Sc5Hf4N6 (R-3m); DFT-r2SCAN; total magnetic moment per formula unit 0.00 μB
Mn3Mo (Immm); PBEsol+SOC (remark: doubtful; another spin order may be lower); total magnetic moment per formula unit 6.35 μB
Ba3HgMnO6 (R-3c, rhombohedral); PBE+U; total magnetic moment per formula unit 0.00 μB
CuIn2WO4 (P21/c); DFT-r2SCAN; total magnetic moment per formula unit 0.00 μB
MnIr4Al5 (P4/mmm, tetragonal); OFR2 (remark: other calculations of this phase find no net moment); total magnetic moment per formula unit 1.34 μB
Rb4U3O8(AsO4)2 (P21/m, monoclinic); r²SCAN+rVV10; total magnetic moment per formula unit 0.00 μB
PdFe4Pt2 (Cm, monoclinic); DFT-PBEsol (remark: another spin order may be lower); total magnetic moment per formula unit 12.19 μB
Ni2SbF6 (P-31m, trigonal); r²SCAN+rVV10; total magnetic moment per formula unit 3.00 μB
orthorhombic ZnSnN2 (Pna21, orthorhombic); DFT-r2SCAN; total magnetic moment per formula unit 0.00 μB
C14 Laves phase TiFe2; DFT-PBEsol; total magnetic moment per formula unit 1.06 μB
Mn2CuIn (F-43m, cubic); MS-PBEl; total magnetic moment per formula unit 0.21 μB
spinel FeV2O4; HSEsol; total magnetic moment per formula unit 8.00 μB
ScAl7N8 (Cm); DFT-r2SCAN; total magnetic moment per formula unit 0.00 μB
BaPd (Pm-3m, cubic); DFT-PBE; total magnetic moment per formula unit 0.00 μB
BiSnF5 (Pc, monoclinic); r²SCAN+rVV10; total magnetic moment per formula unit 0.00 μB
PbSnS2 (Pm, monoclinic); vdW-DF3-opt2; total magnetic moment per formula unit 0.00 μB
Cs2Y2PuS6 (C2/m, monoclinic); r²SCAN+rVV10; total magnetic moment per formula unit 0.00 μB
Zr8CoPd8CuPb8 (P-42m); DFT-r2SCAN; total magnetic moment per formula unit 0.00 μB
Mg6CoO8 (Fm-3m, cubic); r²SCAN+U; total magnetic moment per formula unit 0.00 μB
Li2FeCrF7 (Imm2, orthorhombic); PBE+U (remark: another spin order may be lower); total magnetic moment per formula unit 1.00 μB
MgCN2 (C2/m, monoclinic); r²SCAN+rVV10; total magnetic moment per formula unit 0.00 μB
K3MoF6 (Fm-3m, cubic); r²SCAN+U; total magnetic moment per formula unit 3.0 μB
Nb3Sb2Te5 (I-43m, cubic); DFT-r2SCAN; total magnetic moment per formula unit 0.00 μB
LiYVO4 (Pnma); r²SCAN+U; total magnetic moment per formula unit 0.00 μB